{"formula": "barium gallium germanide (Ba₃GaGe₃)", "sg": "Imm2, orthorhombic", "xc": "isotropic Eliashberg theory in r²SCAN", "Tc (isotropic Migdal–Eliashberg) [K]": 2.1}
{"formula": "LiIn2Pb", "sg": "P4/mmm", "case": "spin-orbit: if heavy", "xc": "Eliashberg theory (on r²SCAN's linear response, with PBEsol's spin-orbit correction)", "Tc (isotropic Migdal–Eliashberg) [K]": 2.6, "anisotropic Migdal–Eliashberg critical temperature Tc (r²SCAN, SOC-corrected where applicable) [K]": 2.7, "electron-phonon coupling constant λ": 0.79, "α²F-weighted log-average phonon energy from r2SCAN, including any correction for SOC [meV]": 6.7, "r2SCAN electronic specific heat coefficient γ, including any spin-orbit correction [mJ/(mol K²)]": 5.37, "clean-limit λL (r2SCAN, SOC-corrected where applicable) [nm]": 36}